Computed values

| compound | space group | method | remark | result |
|---|---|---|---|---|
| CuAgF4 | I4/mcm | r2SCAN+U | - | energy above the ground-state hull 93 meV atom⁻¹; Fermi-level density of states 0.62 per eV per atom; bare Sommerfeld coefficient 8.70 mJ/(mol K²); mass density 5.63 g cm⁻³ |
| Ti2AlAgO6 | C2/m | PET-MAD, harmonic, at constant volume, on a structure that the potential relaxed and DFT didn't | - | harmonic heat capacity at 298 K by a learned potential 187 J/(mol K) |
| Al9Pd3La2 | C2/c | DFT-r2SCAN | - | energy above the ground-state hull 21 meV atom⁻¹; E_coh 4.45 eV atom⁻¹; Fermi-level density of states 0.39 per eV per atom; bare Sommerfeld coefficient 12.9 mJ/(mol K²); mass density 5.54 g cm⁻³ |
| Ru-1212 (RuCu2EuSr2O8) | P4/mmm | DFT-r2SCAN | - | energy above the ground-state hull 5 meV atom⁻¹; E_coh 5.06 eV atom⁻¹; Fermi-level density of states 0.04 per eV per atom; bare Sommerfeld coefficient 1.4 mJ/(mol K²); mass density 6.64 g cm⁻³ |
| amorphous Si20.6Y8.3Mg6.7Al4O48.3N12.1 | - | r2SCAN+rVV10 | a learned potential made the glass | vibrational entropy at 300 K 1.82 k_B per atom; zero-point energy per atom 91.0 meV atom⁻¹ |
| MgInCrO4 | P4122 | r2SCAN+U | - | heat capacity at constant volume (50 K) 12.6 J/(mol K); heat capacity at constant volume (100 K) 41.3 J/(mol K); heat capacity at constant volume (200 K) 97.3 J/(mol K); heat capacity at constant volume (298 K) 129.5 J/(mol K); heat capacity at constant volume (600 K) 161.0 J/(mol K); heat capacity at constant volume (1000 K) 169.4 J/(mol K) |
| WCo | Pm-3m | PBEsol+DMFT | not the ground state | electronic specific heat coefficient 17.410 mJ/(mol K²) |
| RuFeV14 | P4/mmm | DFT-r2SCAN | - | energy above the ground-state hull 14 meV atom⁻¹; E_coh 4.88 eV atom⁻¹; Fermi-level density of states 1.21 per eV per atom; bare Sommerfeld coefficient 45.6 mJ/(mol K²); mass density 6.94 g cm⁻³ |